Simulation summary

Ti-Mo-W-Al compound Ti4MoWAl6 [C2/m, No. 12] / WC (remark: doubtful: it includes the strain energy of another functional's geometry) / excess enthalpy over a mechanical mixture of Cmmm Ti2MoAl3 and Cmmm Ti2WAl3: 0.277 meV per atom